First-principles data

* amorphous arsenic-selenium-sulfur (27 at.% As, 34 at.% Se and 39 at.% S): r2SCAN with HSE06's shift (remark: a learned potential made the glass) refractive index at 1550 nm 2.562